First-principles data

C11H17NO3 [P1], +1.5% uniaxial strain along [001] | rVV10 | lattice constant a: 5.709 angstrom | lattice parameter b: 6.405 angstrom | lattice parameter c: 8.459 angstrom | mass per unit volume: 1.316 g/cc | mean nearest-neighbour (NN) spacing: 1.164 angstrom | min. H–1NN distance: 1.080 angstrom